Measurements on CdSnAs2 (I-42d) find a thermal conductivity of 4 W/(m K) (chalcopyrite, 300 K). Boltzmann equation in PET-MAD, on a structure that the potential relaxed and DFT didn't gives chalcopyrite cadmium tin diarsenide (temperature: 300) (remark: without scattering by electrons) a lattice thermal conductivity along the b axis at 300 K from the Boltzmann transport equation with a machine-learning potential of 10.04 W/m-K and a κ<sub>L</sub> along c at 300 K (MLIP-BTE) of 10.07 W/m-K.